Computed values

- Zr₄TiNbN₆ (P3m1, No. 156), C(N) (site 2 of 6), site fraction 1/24: MACE-MPA-0 (machine-learned potential) substitutional energy 1.31 eV
- Ti₃AuH₃ (Pm-3n, No. 223), Ga(Au), site fraction 1/4: SG4 substitutional energy 0.10 eV
- CdHg₄Te₅ (I-4, No. 82), Sb(Te) (next to 4 Hg), site fraction 1/15: DFT-PBEsol substitutional energy 0.88 eV
- B2 RuAl, Cd(Ru), site fraction 1/16: r2SCAN+rVV10 substitutional energy 0.92 eV
- B4PAs2Sb (R3m), C substituting for B (next to 4 As), 1 in 16: BEEF-vdW substitutional energy 2.74 eV
- Al4Zr2C5 (R-3m), F substituting for C (next to 3 Al and 3 Zr), 1 in 20: OFR2 (remark: doubtful: it includes the strain energy of another functional's geometry) substitutional energy -2.42 eV
- Pd₂Sn (Pnma, No. 62), Mg(Sn), site fraction 1/8: rev-vdW-DF2 (remark: doubtful: it includes the strain energy of another functional's geometry) substitutional energy -0.72 eV
- Sc₃PdAl₃Si₂ (P31m, No. 157), Sn(Si), site fraction 1/6: DFT-PBEsol substitutional energy 0.80 eV
- β-MgMoO4 (C2/m), In substituting for Mg (site 1 of 2), 1 in 4: DFT (LDA) (remark: doubtful: it includes the strain energy of another functional's geometry) substitutional energy 4.12 eV
- Rb₂KMnF₆ (I4/m, No. 87), O(F) (4-fold site), site fraction 1/18: DFT-HSE06 substitutional energy 2.99 eV
- Hf3Zr3CN5 (Pmm2), As substituting for N (site 3 of 5), 1 in 10: SevenNet-l3i5 (machine-learned potential) substitutional energy 3.65 eV
- chalcopyrite ZnSnP2 (I-42d), Hf substituting for Sn, 1 in 8: rSCAN (remark: doubtful: it includes the strain energy of another functional's geometry) substitutional energy -1.04 eV
- InGa₃P₄ (Amm2, No. 38), Ge(P) (next to 4 Ga), site fraction 1/16: DFT (LDA) (remark: doubtful: it includes the strain energy of another functional's geometry) substitutional energy 1.23 eV
- YAgS₂ (P2₁2₁2₁, No. 19), Br(S) (site 2 of 2), site fraction 1/16: DFT-PBEsol substitutional energy 0.83 eV
- Hf₃Ni₄As₄ (P1, No. 1), Sn(As) (site 1 of 4), site fraction 1/12: optB88-vdW (remark: doubtful: it includes the strain energy of another functional's geometry) substitutional energy 1.36 eV
- Sc₅PtAu₄ (P4/mmm, No. 123), Mg(Sc) (site 2 of 3), site fraction 1/20: SG4 (remark: doubtful: it includes the strain energy of another functional's geometry) substitutional energy 0.29 eV
- TiTa₂B₄ (Immm, No. 71), W(Ta), site fraction 1/10: DFT-PBEsol substitutional energy 0.74 eV
- Sc₃Pd₇ (P-1, No. 2), Cd(Pd) (site 4 of 4), site fraction 1/21: DFT-PBEsol substitutional energy 0.50 eV
- Ge6C (C2/m), Sb substituting for Ge (site 5 of 6), 1 in 24: DFT-r2SCAN substitutional energy 0.88 eV
- Ti₂ZnN (P6₃/mmc, No. 194), Hf(Ti), site fraction 1/16: DFT (LDA) (remark: doubtful: it includes the strain energy of another functional's geometry) substitutional energy 0.29 eV
- SrRh₂As₂ (P2₁/c, No. 14), Y(Sr), site fraction 1/8: r2SCAN+D3(BJ) (remark: doubtful: it includes the strain energy of another functional's geometry) substitutional energy 0.26 eV
- Hf3Te2 (I4/mmm), K substituting for Hf (13-fold site), 1 in 15: DFT-r2SCAN (remark: doubtful: it includes the strain energy of another functional's geometry) substitutional energy 2.40 eV
- Ca3Al2Si2 (C2/m), In substituting for Al, 1 in 10: PET-OMat-S (machine-learned potential) substitutional energy 0.24 eV
- Mn₆IrCo (P-6m2, No. 187), Pd(Co), site fraction 1/6: DFT-r2SCAN substitutional energy -0.15 eV